BeSiSb2 [I-42d], carriers: holes; PBEsol, with HSE06's band energies; mobility of holes along the most favourable axis, computed using full matrix elements 1600 cm2/V·s; basal-plane hole mobility (tetragonal, trigonal or hexagonal crystal) 1600 cm2/V·s; c-axis hole mobility (tetragonal, trigonal or hexagonal crystal) 1500 cm2/V·s; hole weighted mobility μ_w (mobility × DOS mass^(3/2)) 400 cm2/V·s; hole momentum relaxation time 260 fs; magnitude of the Seebeck coefficient at a hole concentration of 10¹⁸ cm⁻³ in that model 330 μV/K